First-principles data

Task: estimate the r2SCAN with HSE06 band edges result for Sr vacancy in Sr2ScSbO6 in P21/c.
Answer: number of unpaired electrons in the -1 charge state 1 and number of unpaired electrons in the -2 charge state 0.00

Q: What does r2SCAN with HSE06 band edges give for Ti(Ta) in trirutile ZnTa2O6?
A: The number of unpaired electrons in the +1 charge state is 0.00, the number of unpaired electrons in the -1 charge state is 0.00 and the number of unpaired electrons in the -2 charge state is 1.

Q: What does r2SCAN with HSE06 band edges give for Va(As) in CuAu-ordered Ga2AsP in P-4m2?
A: The number of unpaired electrons in the +1 charge state is 0.00, the number of unpaired electrons in the -1 charge state is 0.00, the number of unpaired electrons in the -2 charge state is 1 and the number of unpaired electrons in the -3 charge state is 0.00.

Task: estimate the r2SCAN with HSE06 band edges result for P(S) in 6H-ZnS (Wyckoff site 2b, x = 1/3, y = 2/3, z = 0.29).
Answer: number of unpaired electrons in the +2 charge state 1, number of unpaired electrons in the +1 charge state 0.00, number of unpaired electrons in the 0 charge state 1 and number of unpaired electrons in the -1 charge state 0.00

Q: What does r2SCAN with HSE06 band edges give for Na on In's site in ZnInGaO4 in R3m (remark: further charges may be stable)?
A: The number of unpaired electrons in the 0 charge state is 0.00, the number of unpaired electrons in the -1 charge state is 1 and the number of unpaired electrons in the -2 charge state is 0.00.

Q: What does r2SCAN with HSE06 band edges give for Cl(O) in orthorhombic Ca2PdO4 in Pbam (4g site at (0.21, 0.05, 0))?
A: The number of unpaired electrons in the +1 charge state is 0.00, the number of unpaired electrons in the 0 charge state is 1 and the number of unpaired electrons in the -1 charge state is 0.00.

Q: What does r2SCAN with HSE06 band edges give for O(i) in monoclinic BiBO3 in P2_1/c (remark: further charges may be stable)?
A: The number of unpaired electrons in the 0 charge state is 0.00, the number of unpaired electrons in the -1 charge state is 1 and the number of unpaired electrons in the -2 charge state is 0.00.

Q: What does r2SCAN with HSE06 band edges give for Mg on Y's site in M'-YTaO4 in P2/c?
A: The number of unpaired electrons in the +3 charge state is 0.00, the number of unpaired electrons in the +2 charge state is 1, the number of unpaired electrons in the +1 charge state is 0.00, the number of unpaired electrons in the 0 charge state is 1 and the number of unpaired electrons in the -1 charge state is 0.00.